formula; space group; system; theory; remark; result
Ta3Rh4Cu; Pmma; -; r2SCAN meta-GGA; -; "states at the Fermi level per eV per atom of its element (Ta 5d) 0.78; states at the Fermi level per eV per atom of its element (Rh 4d) 0.40; states at the Fermi level per eV per atom of its element (Cu 3d) 0.13"
Zr2TiNiPd3As4; Pm, No. 6; -; r2SCAN meta-GGA; -; elastic constant (C46) 3.7 GPa
Fe2ZnGa; P4/mmm, No. 123; -; r2SCAN meta-GGA; -; "field gradient Vzz (Ga) -3.42 ×10²¹ V/m²; field gradient's asymmetry (Ga) 0.00; quadrupole coupling size (Ga) 14.1 MHz; highest NQR line (Ga) 7.07 MHz"
Y3IrPd2Al3; P-62m, No. 189; -; r2SCAN meta-GGA; -; formation energy -0.94 eV/atom
AlVMoO7; Pnma; -; r2SCAN meta-GGA; -; electron mass (along b) 1.7 m_e
VPt2Pd6; Fmmm, No. 69; (100) facet, 5.8 Å thick film; r2SCAN meta-GGA; -; work function 4.87 eV
Ba2MgCu3Sb4; P-4m2; -; r²SCAN+rVV10; -; bulk modulus 61 GPa
AlN(11-20)/Na2PtO2(001), fit 3; -; -; r²SCAN+rVV10; -; "work of separation 1.14 J/m²; shortest distance across 1.91 Å; interface dipole 2.76 eV"
PbAl2SnO6; Amm2, No. 38; -; DFT (PBEsol); -; formation energy -2.10 eV/atom
Mg2Ir2Al; P4/mbm, No. 127; -; r2SCAN meta-GGA; -; "wavelength (dip in reflectance) 400 nm; reflectance (dip in reflectance) 41 %"
Mg2ScTa3N6; C2/m, No. 12; -; r2SCAN meta-GGA; -; "electrons per atom (filled shells, Sc 3d) 1.6; band centre from the Fermi level (filled shells, Sc 3d) -4.31 eV; electrons per atom (filled shells, Ta 5d) 3.1; band centre from the Fermi level (filled shells, Ta 5d) -4.70 eV; electrons per atom (filled shells, N 2p) 4.4; band centre from the Fermi level (filled shells, N 2p) -5.22 eV"
MgZn7S5Se3; P3m1, No. 156; -; r2SCAN meta-GGA; -; computed band gap 2.11 eV
epsilon-trinickel nitride; -; -1.2% (10-10) biaxial strain; DFT (PBEsol); -; lowest optical phonon at the zone centre (negative if imaginary) 152.6 cm⁻¹
C40 tantalum disilicide; P6422, No. 181; -; DFT (PBE); -; net magnetic moment 0.00 μB/atom
Ta2WSe6; C2/m, No. 12; -; r²SCAN+rVV10; metallic, and in good metals electrons carry most of the heat; "bulk over shear modulus 1.73; longitudinal sound speed 2.99 km/s; transverse sound speed 1.71 km/s; mean sound speed 1.90 km/s; Debye temperature 202 K; minimum lattice thermal conductivity 0.45 W/(m K)"
Na2NpN3; C2/m, No. 12; -; r²SCAN shifted to the HSE06 gap; -; "refractive index at long wavelengths 2.68; electronic permittivity 7.17; refractive index at 589 nm 3.23; birefringence at long wavelengths 0.701; birefringence at 589 nm 1.222; onset of direct absorption at 1 per μm 2.15 eV"
TlBiTe2; R-3m; -; HSE06+D3; -; computed least direct gap 0.52 eV
NbO2I; Pnma, No. 62; freestanding sheet, 2L; SevenNet-0+D3(BJ) (machine-learned potential); -; cleavage energy 0.26 J/m2
YbPtIn4; Cmcm, No. 63; -; r2SCAN meta-GGA; -; "permittivity at 633 nm (ε1) -5.9; permittivity at 633 nm (ε2) 27"
Ba4Nb2O9; P63/m, No. 176; -; r²SCANh; -; static dielectric constant 17.4
MgCdTi2O6; R3, No. 146; -; r2SCAN meta-GGA; -; "field gradient Vzz (Mg) -0.03 ×10²¹ V/m²; field gradient's asymmetry (Mg) 0.00; quadrupole coupling size (Mg) 0.147 MHz; highest NQR line (Mg) 0.044 MHz; field gradient Vzz (Cd) 5.77 ×10²¹ V/m²; field gradient's asymmetry (Cd) 0.00"
LiCu2Sn; P63/mmc, No. 194; -; r2SCAN meta-GGA; -; "plasma frequency 6.05 eV; rms Fermi velocity 9.95 ×10⁵ m/s; resistivity times mean free path 13.6 ×10⁻¹⁶ Ω m²; lowest plasma frequency 5.97 eV; highest plasma frequency 6.19 eV; resistivity times mean free path along best axis 13.0 ×10⁻¹⁶ Ω m²"
MnFe2I6Br2; P-3, No. 147; -; r²SCAN+U+rVV10; -; "energy above hull 137 meV/atom; density 4.20 g/cm³; formation energy with spin-orbit coupling -0.432 eV/atom"
MgAl(HPO4)(PO4)·2H2O; P21, No. 4; -; HSE06 hybrid DFT; -; "computed least direct gap 7.28 eV; computed band gap with spin-orbit coupling 7.20 eV"